First-principles data

When the Sr₂Rh (111) surface (space group Fm3̄m, #225) (outermost layer Sr, subsurface Rh) is calculated with r2SCAN, the change in distance of the outermost Sr atoms from the slab midplane on relaxation is 0.15 Å.
When the WTeO₆ (101̄1) surface (space group R3̄, #148) (outermost layer a half layer of Te, subsurface O) is calculated with r2SCAN, the change in distance of the outermost Te atoms from the slab midplane on relaxation is -0.34 Å.
We ran r2SCAN+U on the CaFeO₂Cl (001) surface (space group C2/m, #12) (outermost layer Cl, subsurface Ca) and found that its change in distance of the outermost Cl atoms from the slab midplane on relaxation is 0.11 Å.
When the Mg₂PdO₄ (110) surface (space group Cmmm, #65) (outermost layer a half layer of Mg, subsurface 2 O) is calculated with r2SCAN, the change in distance of the outermost Mg atoms from the slab midplane on relaxation is -0.37 Å.
When the GaAl₄Sb₅ (010) surface (space group Imm2, #44) (outermost layer AlSb, subsurface AlSb and GaSb) is calculated with r2SCAN+rVV10, the change in distance of the outermost Al atoms from the slab midplane on relaxation is -0.52 Å and the change in distance of the outermost Sb atoms from the slab midplane on relaxation is 0.25 Å.
When the clathrate-I Si (110) surface (outermost layer a half layer of Si, subsurface Si and 2 Si) is calculated with r2SCAN, the change in distance of the outermost Si atoms from the slab midplane on relaxation is 0.35 Å.
When the Y₂MgHfO₆ (111) surface (space group P2₁/c, #14) (outermost layer O, subsurface 2 O, O and O) is calculated with r2SCAN, the change in distance of the outermost O atoms from the slab midplane on relaxation is -0.07 Å.
When the BaPd₂Si₂ (001) surface (space group Cmcm, #63) (outermost layer a half layer of Ba, subsurface Si) is calculated with r2SCAN, the change in distance of the outermost Ba atoms from the slab midplane on relaxation is -0.38 Å.
We ran r2SCAN+U on the (110) surface of Ni2Ge3O8 (space group C2/m) (ending in O over O and Ni) and found that its change in distance of the outermost O atoms from the slab midplane on relaxation is 0.05 Å.
We ran r2SCAN on the (102) surface of LaRhAsN (space group P4/nmm) (ending in half a plane of N over Rh) and found that its change in distance of the outermost N atoms from the slab midplane on relaxation is -0.62 Å.
We ran r2SCAN+U on the (010) surface of YCo3O6 (space group C2/m) (ending in CoO2 over YCoO2) and found that its change in distance of the outermost O atoms from the slab midplane on relaxation is -0.04 Å and its change in distance of the outermost Co atoms from the slab midplane on relaxation is -0.11 Å.
We ran r2SCAN+U on the (110) surface of Ni2Sc2O7 (space group Fd-3m) (ending in half a plane of O over half a plane of NiSc, half a plane of O and NiScO3) and found that its change in distance of the outermost O atoms from the slab midplane on relaxation is -0.11 Å.
We ran r2SCAN on the Li₃As (101̄0) surface (space group P6₃/mmc, #194) (outermost layer a half layer of Li, subsurface Li₂As) and found that its change in distance of the outermost Li atoms from the slab midplane on relaxation is -0.08 Å.
When the (110) surface of Y2CrO6 (space group C2/c) (ending in O (out of 4 O) over O, Cr, O, 3 O (out of 4 O) and Y) is calculated with r2SCAN, the change in distance of the outermost O atoms from the slab midplane on relaxation is 0.16 Å.
We ran r2SCAN on the (101) surface of HoZn3 (space group Pnma) (ending in HoZn over Zn) and found that its change in distance of the outermost Zn atoms from the slab midplane on relaxation is 0.02 Å and its change in distance of the outermost Ho atoms from the slab midplane on relaxation is -0.20 Å.
When the perovskite YCrO₃ (001) surface (outermost layer 2 O, subsurface O) is calculated with r2SCAN+U, the change in distance of the outermost O atoms from the slab midplane on relaxation is -0.19 Å.
When the Ti₄CN (001) surface (space group P2₁/c, #14) (outermost layer 2 Ti, subsurface CN) is calculated with r2SCAN, the change in distance of the outermost Ti atoms from the slab midplane on relaxation is -0.28 Å.
We ran r2SCAN on the Co₄Pt₅ (301) surface (space group I4/mmm, #139) (outermost layer Co₄Pt₅, subsurface Co₄Pt₅) and found that its change in distance of the outermost Pt atoms from the slab midplane on relaxation is 0.02 Å and its change in distance of the outermost Co atoms from the slab midplane on relaxation is -0.12 Å.
When the Co₃Ga₂Ge₂ (011) surface (space group Immm, #71) (outermost layer Ga, subsurface Co) is calculated with r2SCAN, the change in distance of the outermost Ga atoms from the slab midplane on relaxation is -0.01 Å.
We ran r2SCAN+rVV10 on the C₃H₁₂Li₂N₆O₇S (001) surface (space group C2/c, #15) (outermost layer a half layer of H, subsurface a half layer of H, HON, H, N, Li, H₂O, C₃O₃N₂S, H₂O, Li, N, H, HON and 2 H) and found that its change in distance of the outermost H atoms from the slab midplane on relaxation is 0.15 Å.
We ran r2SCAN+rVV10 on the MoO₃ (010) surface (space group Cmcm, #63) (outermost layer O, subsurface Mo) and found that its change in distance of the outermost O atoms from the slab midplane on relaxation is 0.01 Å.
When the (001) surface of Ba2Sb2O2Se3 (space group C2/m) (ending in half a plane of Se over Sb, Se and O) is calculated with r2SCAN+rVV10, the change in distance of the outermost Se atoms from the slab midplane on relaxation is 0.00 Å.
When the (10-10) surface of LaPt5 (space group P6/mmm) (ending in half a plane of LaPt over Pt) is calculated with r2SCAN, the change in distance of the outermost La atoms from the slab midplane on relaxation is -0.39 Å and the change in distance of the outermost Pt atoms from the slab midplane on relaxation is -0.13 Å.
We ran r2SCAN+rVV10 on the Sr₆Bi₂AsP (001) surface (space group P2₁/c, #14) (outermost layer a half layer of Sr₂Bi₂, subsurface 2 Sr) and found that its change in distance of the outermost Sr atoms from the slab midplane on relaxation is 0.00 Å and its change in distance of the outermost Bi atoms from the slab midplane on relaxation is -0.27 Å.